Simulation summary

We ran r2SCAN on Mn7C [R-3] and found that its unit-cell volume (hexagonal axes, Z = 3) is 308.6 Å³.

We ran PET-OMat-S (machine-learned potential) on CrIn2TiO6 [P-6m2] and found that its unit-cell volume is 123.5 Å³ and its number of atoms in the cell is 10.

When MgGa2SnN4 [I-42m] is calculated with PET-OMat-S (machine-learned potential), the unit-cell volume is 207.9 Å³ and the number of atoms in the cell is 16.

We ran PBE on face-centered tetragonal In and found that its unit-cell volume is 55.04 Å³ and its number of atoms in the cell is 2.

We ran PBE on BaZrTe3 [P6_3/mmc] and found that its unit-cell volume (Z = 2) is 351.3 Å³.

When Mg2NiSi [P6_3/mmc] is calculated with PBE, the unit-cell volume (Z = 2) is 127.8 Å³.

When Hf7SiO16 [P1] is calculated with r2SCAN+rVV10, the unit-cell volume is 532.3 Å³ and the number of atoms in the cell is 48.

When double perovskite Sr2AlTaO6 [Fm-3m] is calculated with SevenNet-0+D3(BJ) (machine-learned potential), the unit-cell volume is 476.6 Å³, the number of formula units Z is 4 and the volume per atom is 11.91 Å³.

When AlGaP2 [Pmmn] is calculated with PBEsol, the unit-cell volume is 130.3 Å³, the number of atoms in the cell is 8 and the volume per atom is 16.29 Å³.

We ran HSE06 on Ca2Pd3Si [R-3m] and found that its unit-cell volume (hexagonal axes) is 330.5 Å³, its number of formula units Z is 3 and its volume per atom is 18.36 Å³.

When Mo2Si3C5 [R3m] is calculated with LDA, the unit-cell volume (hexagonal axes, 30 atoms) is 331.0 Å³.

We ran r2SCAN on Rb2LuGaBrCl5 [P1] and found that its unit-cell volume (10 atoms) is 321.6 Å³ and its volume per atom is 32.16 Å³.

We ran r2SCAN on PdNi2AgSn2 [Cmmm] and found that its unit-cell volume (12 atoms) is 213.9 Å³ and its volume per atom is 17.83 Å³.

When Ga2PAs [P-4m2] is calculated with PBEsol, the unit-cell volume is 170.7 Å³ and the number of atoms in the cell is 8.

We ran r2SCAN+rVV10 on CsScSnSe4 [Pm] and found that its unit-cell volume is 226.9 Å³ and its number of atoms in the cell is 7.

When MnV4N5 [C2] is calculated with r2SCAN, the unit-cell volume (20 atoms) is 170.2 Å³.

When SbNO [P32] is calculated with MS1, the unit-cell volume (9 atoms) is 155.1 Å³.

When Rh5Zn [P4/mmm] is calculated with HSE06, the unit-cell volume is 81.18 Å³ and the number of formula units Z is 1.

When ZrTaSe2Te2 [P-3m1] is calculated with HSE06+D3(BJ), the unit-cell volume is 142.7 Å³ and the number of atoms in the cell is 6.

When CaAu2 [P6/mmm] is calculated with PBEsol, the unit-cell volume (Z = 1) is 65.22 Å³.

When hcp Y [P63/mmc] is calculated with PBEsol, the unit-cell volume is 62.55 Å³ and the number of atoms in the cell is 2.

When Ra3Cr2S6 [R-3c] is calculated with r2SCAN, the unit-cell volume (hexagonal axes, Z = 6) is 1664 Å³ and the volume per atom is 25.21 Å³.

We ran r2SCAN on Ti4Pt2CN2 [P-3m1] and found that its unit-cell volume (9 atoms) is 105.8 Å³.

When NiAg8 [I4/mmm] is calculated with WC, the unit-cell volume is 291.0 Å³ and the number of formula units Z is 2.

We ran r2SCAN on YAgGa [C2/m] and found that its unit-cell volume is 252.0 Å³, its number of formula units Z is 4 and its volume per atom is 21.00 Å³.

When Ga8As3PSb4 [R-3m] is calculated with r2SCAN, the unit-cell volume (hexagonal axes) is 1006 Å³ and the number of formula units Z is 3.

We ran revTPSS on Ir2Si3 [P-3m1] and found that its unit-cell volume is 72.01 Å³ and its number of formula units Z is 1.

We ran r2SCAN+rVV10 on Cd2(C4H3O2N2)2(C2O4)·2H2O [P2_1/c] and found that its unit-cell volume (Z = 2) is 701.3 Å³.

When In3AlAs2SbP [Cm] is calculated with HSE06, the unit-cell volume is 444.4 Å³ and the number of formula units Z is 2.

When Na2CdSnSe2S2 [C2] is calculated with r2SCAN+rVV10, the unit-cell volume is 389.4 Å³ and the number of formula units Z is 2.

We ran PBEsol on In4PNSb2 [Amm2] and found that its unit-cell volume is 425.0 Å³, its number of formula units Z is 2 and its volume per atom is 26.56 Å³.

We ran HSE06+D3(BJ) on C12H6Se6 [C2/c] and found that its unit-cell volume is 1411 Å³, its number of formula units Z is 4 and its volume per atom is 14.69 Å³.